Calculated properties

crystal  space group  functional  remark  result  observed
Ca3Ge(SO4)2(OH)6·3H2O  No. 194  HSE  -  ε_inf 2.47; index of refraction 1.57; n_max − n_min 0.020; below-bandgap Fresnel reflectance 0.049; electronic contribution to the polarizability 26.5 Å³ per formula unit  Ca3Ge(SO4)2(OH)6(H2O)3 (schaurteite): refractive index = 1.569 (at 589 nm)
BaCuAgSnGe  No. 44  HSE  without LO-TO splitting  top zone-centre optical mode 179 1/cm  -